First-principles data

| Formula | Symmetry | System | Theory | Remark | Formation energy with Fermi level in mid gap [eV] |
|---|---|---|---|---|---|
| Cd4BeSe5 | I-4 | Se self-interstitial, in the growth that favours it most | r²SCAN+rVV10 with HSE06 band edges | - | 1.86 |
| BaY2Si2O7F2 | P-1 | P dopant on a Si site, site 2i at 0.37 0.75 0.57, in the growth that favours it most | r²SCAN with HSE06 band edges | - | 0.20 |
| CaHAsO4·H2O | Pbcn | O vacancy, site 8d at 0.11 0.01 0.66, in the growth that favours it most | r²SCAN+rVV10 with HSE06 band edges | further charges may be stable | 1.60 |
| Hf3TiO8 | I-42m | O vacancy, site 8i at 0.21 0.21 0.16, in the growth that favours it most | r²SCAN with HSE06 band edges | - | -0.86 |
| ordered MgBr0.5Cl1.5 | R-3m | H interstitial, in the growth that favours it most | r²SCAN+rVV10 with HSE06 band edges | - | 2.65 |
| Bi2CuSbO6 | P21/c | Sb on Bi's site, in the growth that favours it most | r²SCAN with HSE06 band edges | - | 1.39 |
| delta-GeS2 | - | S vacancy, site 16d at 0 0.25 0.01, in the growth that favours it most | r²SCAN+rVV10 with HSE06 band edges | further charges may be stable | 0.93 |
| Ca5Ga2As6 | Pbam | H interstitial, in the growth that favours it most | r²SCAN with HSE06 band edges | further charges may be stable | 1.32 |
| Bi6ZnO7(PO4)2 | C2 | Bi vacancy, site 4c at 0.07 1.01 0.92, in the growth that favours it most | r²SCAN with HSE06 band edges | further charges may be stable | 2.21 |
| AgPO3 | P21/c | interstitial Li, in the growth that favours it most | r²SCAN with HSE06 band edges | further charges may be stable | 1.25 |
| rhombohedral BaTiO3 | - | Ti vacancy, in the growth that favours it most | r²SCAN with HSE06 band edges | - | 1.63 |
| arsenopyrite-type RuSbTe | - | As dopant on a Te site, in the growth that favours it most | r²SCAN with HSE06 band edges | - | 0.40 |
| monoclinic InSe | C2/m | S dopant on a Se site, in the growth that favours it most | r²SCAN+rVV10 with HSE06 band edges | - | 0.09 |
| LaAsO4 | I41/a | H interstitial, in the growth that favours it most | r²SCAN with HSE06 band edges | - | 1.10 |
| β-MgMoO4 | - | O vacancy, site 8j at 0.14 0.36 0.61, in the growth that favours it most | r²SCAN with HSE06 band edges | - | 1.19 |
| CaCuN | P42/mmc | Ho dopant on a Ca site, in the growth that favours it most | r²SCAN with HSE06 band edges | further charges may be stable | 0.50 |
| Y4Ti3GeO14 | R-3m | H interstitial, in the growth that favours it most | r²SCAN with HSE06 band edges | - | 0.48 |
| BaBiSbO6 | P-31c | Sn dopant on a Bi site, in equilibrium with the phases into which the crystal would decompose | r²SCAN with HSE06 band edges | further charges may be stable | 1.22 |
| CaCu2O4 | I41/a | La dopant on a Ca site, in equilibrium with the phases into which the crystal would decompose | r²SCAN with HSE06 band edges | further charges may be stable | -0.72 |
| CaP2O6 | Cc | interstitial Ca, in the growth that favours it most | r²SCAN with HSE06 band edges | further charges may be stable | 3.82 |
| monoclinic Ga2O3 | - | Li interstitial, in the growth that favours it most | r²SCAN with HSE06 band edges | - | 0.61 |
| kesterite Ag2ZnSiSe4 | - | Al dopant on a Zn site, in the growth that favours it most | r²SCAN with HSE06 band edges | - | 0.39 |
| Ba2LaAg5S6 | C2/m | K dopant on a Ba site, in the growth that favours it most | r²SCAN with HSE06 band edges | - | -0.29 |
| Cd4OS3 | Pmn21 | N on S's site, site 4b at 0.25 0.33 0.11, in the growth that favours it most | r²SCAN with HSE06 band edges | - | 3.34 |